Crystal; Symmetry; System; Functional; Frequency ω at which the normalized cumulative κL of 100 nm grains reaches 50% [cm^-1]; Frequency ω at which the normalized cumulative κL of 100 nm grains reaches 90% [cm^-1]
YFeTeO6; P-31c; at 600 K; r2SCAN+U; 84; 229